First-principles data

According to HSE06, Al1 Sc1 Zn2 in No. 123 (cell parameters taken from ScZn2Ga) has a density of states within about 0.2 eV of the Fermi energy of 0.504 states/eV per atom and a mean Fermi velocity ⟨vF⟩ of 6.484 10⁵ m/s.

According to r²SCAN, Ca1 Co2 Fe2 in No. 139 has a mean atomic volume of 15.9 Å3/atom.

At the r²SCAN+U+rVV10 level, RbLiMnBr4 in P21/m shows an effective mass of electrons of 0.56 m_0.

At the r²SCAN level, Ir5 La8 Pt1 in No. 82 (remark: metallic, and in good metals electrons carry most of the heat) shows a K/G of 3.71, a compressional wave velocity of 3.05 km s⁻¹, a transverse wave speed cT of 1.36 km s⁻¹, an average acoustic velocity of 1.54 km s⁻¹, a characteristic Debye temperature Θ of 154 K and a glass limit of κ_lat of 0.36 W m-1 K-1.

At the r²SCAN level, Co2 Ga1 Ge1 in No. 123 shows a reflection dip wavelength λ_dip of 720 nm and a dip reflectance of 42 %.

At the r²SCAN+rVV10 level, a self-trapped electron in zinc-blende InP in F-43m (remark: no self-trapped carrier was found) shows a polaron stabilization energy of 0.00 eV.

At the r²SCAN+rVV10 level, MgCdAs8 in P-1 shows an elastic shear modulus of 27 GPa and an E of 70 GPa.

At the r²SCAN level, the (011) surface of MoMn2B4 in Immm (ending in half a plane of Mo over Mn) shows a surface formation energy of 2.87 J/m^2.

According to r²SCAN, Co2IrGa3 in P4/mmm has an E_form of -0.27 eV/atom.

According to WC, Cd1 Mg1 Se3 Zn1 in No. 186 has a theoretical largest energy gap near the Fermi level of 0.919 eV and a theoretical HOMO-LUMO energy gap ΔEHL of 0.919 eV.

According to r²SCAN, Cd1 Se1 in No. 87 (remark: without LO-TO splitting) has a maximum zone-center phonon frequency (no LO-TO splitting) of 220 cm⁻¹.

At the PET-MAD-S 1.6 (machine-learned potential) level, MoSi2-type Ti2Pd in No. 139 ((110)-plane biaxial strain: -0.75%) shows a wavenumber of the lowest-lying optical phonon at the Brillouin zone centre (negative if imaginary) of 163.3 cm⁻¹.

According to r²SCAN, Pd2 Pt4 Si1 Y2 in No. 139 has a minimum Pt–Si interatomic distance of 2.31 angstrom, a minimum Pd–Si interatomic distance of 2.33 angstrom and a minimum Y–Pt interatomic distance of 3.04 angstrom.

According to r²SCAN+rVV10, CdBe4Te5 in I-4m2 has an average self-force constant of Cd of 95 N/m, an average self-force constant of Be of 99 N/m and an average self-force constant of Te of 135 N/m.

At the r²SCAN level, Ga4 Ge1 La3 in No. 140 shows an E_form of -0.76 eV/atom.

At the r²SCAN+rVV10 level, TlUH2Br8 in P-1 (remark: has imaginary modes; without LO-TO splitting) shows a maximum zone-center phonon frequency (no LO-TO splitting) of 2303 cm⁻¹.

At the r²SCAN with HSE06 band edges level, a K substitutional on Ba (KBa) in Ba1 Bi2 O6 in No. 162 shows an emission linewidth at room temperature for electron capture by the 0 charge state of 0.59 eV.

According to r²SCAN, Al3 Hf2 N3 Ti4 in No. 15 has a mean atomic volume of 13.7 Å3/atom.

At the r²SCAN shifted to the HSE06 gap level, rhombohedral Zn3B7O13Cl boracite shows a lowest photon energy with direct absorption coefficient α_dir ≥ 1 μm⁻¹ of 7.11 eV, a theoretical absorption onset relative to the band gap of 0.37 eV, a lowest photon energy with direct absorption coefficient α_dir ≥ 10 μm⁻¹ of 7.71 eV, a direct-transition absorption coefficient α(589 nm) of 0.00 per μm and a theoretical maximum power conversion efficiency of a 0.5 μm thick solar cell from direct absorption of 0.0 %.

According to r²SCAN, As2 Zn1 in No. 98 has a longitudinal piezoelectric e constant maximised over direction of 0.00 C/m², an effective d33 along the optimum direction of 0.0 pC/N, a maximum shear piezoelectric response d_shear of 7.4 pC/N, an absolute hydrostatic piezoelectric constant dh of 0.0 pC/N, a maximum g33 over all directions of 0.0 mV m/N and a maximum k_t² of 0.0 %.

According to r²SCAN, Ge1 O5 Sr1 Zr1 in No. 15 (T = 300 K) has a frequency at which the normalised accumulated lattice thermal conductivity reaches 50% of 93 cm⁻¹ and a frequency at which the normalised accumulated lattice thermal conductivity reaches 90% of 549 cm⁻¹.

According to r²SCAN+U, NaPu2F7 in R-3m has a mean atoms-in-molecules (AIM) charge on Na of 0.92 e, a mean atoms-in-molecules (AIM) charge on Pu of 2.34 e and a mean atoms-in-molecules (AIM) charge on F of -0.80 e.

At the r²SCAN with HSE06 band edges level, a N substitutional on S (NS) in Cd1 Cu2 Ge1 S2 Se2 in No. 42 (in the growth regime where the defect forms most readily) shows a formation energy E_f of the defect with charge 0 for a Fermi level at the top of the valence band of 3.18 eV and a formation energy E_f of the defect with charge -1 for a Fermi level at the top of the valence band of 3.23 eV.

At the r²SCAN+rVV10 with HSE06 band edges level, tetragonal CuGaS2(110)/monoclinic InNbO4(110) shows a valence-band edge of CuGaS2 above that of InNbO4 of 2.71 eV and a conduction-band edge of CuGaS2 above that of InNbO4 of 0.02 eV.

According to rev-vdW-DF2, F2 O2 Pd1 in No. 2 has a mean atomic volume of 12.8 Å3/atom.

According to r²SCAN, As1 Eu1 Ge1 Ru2 in No. 107 has a Eu 5d PDOS at EF (states/eV/Eu atom) of 0.23, a Eu 4f PDOS at EF (states/eV/Eu atom) of 1.31, a Ru 4d PDOS at EF (states/eV/Ru atom) of 0.55, a Ge 4s PDOS at EF (states/eV/Ge atom) of 0.036, a Ge 4p PDOS at EF (states/eV/Ge atom) of 0.14 and an As 4s PDOS at EF (states/eV/As atom) of 0.024.

According to r²SCAN, Al2 Mg1 S4 in No. 66 has a net magnetization of 0.00 μB/atom.

According to HSE06, Co2 Ir1 Si3 in No. 123 (cell parameters taken from Ru2IrSi3) has a density of states within about 0.2 eV of the Fermi energy of 0.240 states/eV per atom, a degree of spin polarisation around EF of 53.64 % and a maximum spin magnetic moment on a single atom of 1.357 Bohr magnetons.

At the LAK level, half-Heusler TiNiSn shows an E_form of -0.42 eV/atom.

At the MS-PBEl level, a neutral Al vacancy (VAl) in Al1 Ba2 in No. 139 (cell size N_atoms = 27) shows a density of states within about 0.4 eV of the Fermi energy of 0.932 states/eV per atom.

At the r²SCAN level, Bi1 C4 N4 Rb1 S4 in No. 18 (remark: without LO-TO splitting) shows a maximum zone-center phonon frequency (no LO-TO splitting) of 2105 cm⁻¹.

At the r²SCAN level, C3 Nb2 Ta2 in No. 160 shows a theoretical energy band gap of 0.00 eV.